DFT results

Cr8Nb3Ti (P3m1) was studied in r2SCAN, where its volume equals 13.7 Å^3/atom.